DFT results

With r2SCAN+rVV10, we obtain for RbAg₂HfBr₈ in P1̄, No. 2 a V_zz at the Rb nucleus of -2.87 ×10²¹ V/m², a η_Q(Rb) of 0.43, a size of the Rb NMR quadrupolar coupling C_Q of 9.25 MHz, a Rb NQR frequency ν_NQR (highest line) of 4.77 MHz, a V_zz at the Ag nucleus of -5.41 ×10²¹ V/m² and a η_Q(Ag) of 0.60. Calculations on Cu₆MgOF₁₁ in P1, No. 1 with r2SCAN+U yield a mean Bader effective charge Q_B of Cu of 1.28 e, a mean Bader effective charge Q_B of Mg of 1.79 e, a mean Bader effective charge Q_B of O of -1.08 e and a mean Bader effective charge Q_B of F of -0.77 e. With r²SCAN, we obtain for Y₂Cu₄ZnSi₃ in P4̄m2, No. 115 an electronic density of states at the Fermi level N(E_F) of 0.30 per eV per atom. Calculations on BiCrO₄ in Fddd, No. 70 with r2SCAN+U yield an occupation n_6s per Bi atom of 1.8, a normalized first moment of the occupied Bi 6s projected density of states about E_F of -9.43 eV, an occupation n_6p per Bi atom of 1.1, a normalized first moment of the occupied Bi 6p projected density of states about E_F of -5.84 eV, an occupation n_3d per Cr atom of 3.9 and a normalized first moment of the occupied Cr 3d projected density of states about E_F of -4.96 eV. With r²SCAN, we obtain for K2Ge2TaNbO10 in Pna21 a V/N of 15.5 Å3/atom. Calculations on ScCo₃Zn₉ in C2/m, No. 12 with r²SCAN yield a magnetic moment of 0.31 Bohr magnetons per atom. With r²SCAN, we obtain for SrCa₂Zn₃ in P4/mmm, No. 123 a ħω_p of 5.20 eV, an RMS Fermi velocity of 6.32 ×10⁵ m/s, a λ × ρ_0 of 13.0 ×10⁻¹⁶ Ω m², a plasma frequency along the direction where it is lowest of 4.67 eV, a largest principal plasma frequency of 5.45 eV and a resistivity–mean free path product along the best axis of 11.7 ×10⁻¹⁶ Ω m². With r²SCAN, we obtain for Ba₄Zn₃Ge in Pmm2, No. 25 an occupation n_4p per Ge atom of 4.3 and a normalized first moment of the occupied Ge 4p projected density of states about E_F of -1.37 eV. Calculations on ZrIrPtCu in Pmmm, No. 47 with r²SCAN yield an elastic shear modulus of 92.2 GPa, an E of 243 GPa, a Poisson's ratio of 0.32, a density ρ of 14.7 g/cm3, a hydrostatic bulk modulus of 220 GPa and an A_U of 0.36. Calculations on the (001) surface of GeTaS3 in Pnma (ending in S (out of TaS2) over Ge, S, TaS (out of TaS2) and TaS2) with r2SCAN+rVV10 yield a surface energy σ of 0.18 J/m². Calculations on Ce₄MoO₁₀ in R3̄m, No. 166 with r2SCAN+U yield an E_hull of 47 meV atom⁻¹ and a density ρ of 7.10 g/cm3. With r²SCAN, we obtain for YFe6Ga6 in Immm an occupation n_4d per Y atom of 2.4, a normalized first moment of the occupied Y 4d projected density of states about E_F of -2.73 eV, an occupation n_3d per Fe atom of 6.8, a normalized first moment of the occupied Fe 3d projected density of states about E_F of -2.46 eV, an occupation n_4s per Ga atom of 1.2 and a normalized first moment of the occupied Ga 4s projected density of states about E_F of -6.62 eV. With r²SCAN, we obtain for ordered Hg₀.₆Zn₀.₄S₀.₈Te₀.₂ in R3m, No. 160 a formation energy from the elements of -0.44 eV per atom. With r²SCAN, we obtain for Y3FeNi in C2/m a formation energy from the elements of -0.05 eV per atom. With r2SCAN+D3(BJ), we obtain for neutral Oᵢ in ordered InP₀.₆As₀.₂Sb₀.₂ in Cm, No. 8 (30-atom cell, from the pure elements) a defect formation energy of -1.47 eV. Calculations on Zr₆FeRu₅ in Immm, No. 71 with r²SCAN yield a V_zz at the Fe nucleus of -0.22 ×10²¹ V/m² and a η_Q(Fe) of 0.54. With r2SCAN+rVV10, we obtain for ordered Sn₀.₂₅Ge₀.₇₅Te in Pmn2₁, No. 31 an E_hull of 41 meV atom⁻¹, a crystal binding energy relative to isolated atoms of 3.29 eV per atom, a density ρ of 6.16 g/cm3 and an E_form (SOC) of -0.074 eV per atom. With HSE, we obtain for copper(II) metavanadate in P1̄, No. 2 (+1% uniaxial strain along [001]) a lowest q = 0 optical phonon frequency ν_opt (minus sign if imaginary) of 93.50 1/cm. Calculations on CrTeBr in Pmmn, No. 59 with r2SCAN+rVV10 yield a formation energy from the elements of -0.71 eV per atom. With r2SCAN with spin–orbit coupling, we obtain for Sc₄CoNi₂Cu in R3̄m, No. 166 an orbital contribution to the Co magnetic moment with spins oriented along the c axis of 0.042 Bohr magnetons, an orbital contribution to the Ni magnetic moment with spins oriented along the c axis of 0.025 Bohr magnetons, a Co orbital moment for magnetization along the a axis of 0.042 Bohr magnetons and a Ni orbital moment for magnetization along the a axis of 0.025 Bohr magnetons. With r²SCAN, we obtain for La2NiIr3Ga4 in P-4m2 an imaginary part of the interband dielectric function at 3 eV of 14 and an imaginary part of the interband dielectric function at 5 eV of 7.2. With the study of a defect (r2SCAN, against HSE06's band edges), we obtain for In_Ge in Ge₅As₄ in P2₁/m, No. 11 a defect formation energy E_f (E_F at midgap, most favorable chemical potentials) of 0.81 eV. Calculations on CsTl₂Sc₃F₁₂ in R3̄m, No. 166 with r2SCAN shifted to the HSE06 gap yield a direct absorption onset at α = 1 μm⁻¹ of 6.80 eV, a theoretical absorption onset energy minus bandgap of 0.32 eV, a direct absorption onset at α = 10 μm⁻¹ of 6.87 eV, a direct absorption coefficient at 589 nm of 0.00 per μm and a photovoltaic efficiency limit of a 0.5 μm film from direct optical transitions of 0.0 %. Calculations on GaAs/AlP on AlP(110) with HSE06 with spin–orbit coupling yield a CBO (AlP relative to GaAs) of -0.366 eV, a VBO (GaAs relative to AlP) of 1.38 eV, a theoretical energy gap of GaAs of 1.24 eV and a theoretical energy gap of AlP of 2.25 eV. Experimentally, unstrained AgAlSe2 (chalcopyrite, I-42d) has a refractive index of 2.47. Calculations on silver aluminum diselenide in P3m1, No. 156 (on the lattice of AgAlS2) with GGA-PBEsol yield a lowest q = 0 optical phonon frequency ν_opt (minus sign if imaginary) of 67.36 1/cm, a mean high-frequency relative permittivity of 10.11, a n_∞ (orientational average) of 3.179 and a refractive index difference n_e − n_o of 0.095. Calculations on SrZnV₂O₇ in P2₁/c, No. 14 with r²SCAN yield an elastic shear modulus of 36.8 GPa, an E of 96.5 GPa, a Poisson's ratio of 0.31, a density ρ of 4.14 g/cm3, a hydrostatic bulk modulus of 82.7 GPa and an A_U of 0.52. With r²SCAN, we obtain for LaSc₂Au₃ in P4/mmm, No. 123 an unscreened free-electron (Drude) plasma energy of 4.79 eV, a lowest bare plasma energy over all polarisations of 2.77 eV, a ħω of the lowest plasmon of 11.88 eV, a plasmonic quality factor −ε_1/ε_2 at 633 nm of 0.34, a solar absorptance of an opaque sample of 39 % and a visible light transmission (VLT) through a 10 nm film of 37 %. With HSE, we obtain for Ag2CdI4 in I-42m a high-frequency dielectric constant of 4.29, an optical index n of 2.07, a refractive index anisotropy (Δn) of 0.006, a sub-gap reflectivity R of 0.122 and an electronic polarizability α_e of 32.0 Å³ per formula unit. With r²SCAN, we obtain for CdIn₂₆P₂₆Se in F4̄3m, No. 216 (no spin) a formation energy from the elements of -0.38 eV per atom. With rVV10, we obtain for ordered IrI₂.₅Br₀.₅ in Cm, No. 8 a formation energy from the elements of -0.51 eV per atom. Calculations on As on S's site in P2TeS6 in R3 (site 9b at 0 0.68 0.14, in the growth that favours it most) with r2SCAN+rVV10 with HSE06 band edges yield a defect formation energy of the -1 charge state for E_F at the valence band edge of 2.46 eV. With r²SCAN, we obtain for YMn₂Al in Pmc2₁, No. 26 a V/N of 19.2 Å3/atom.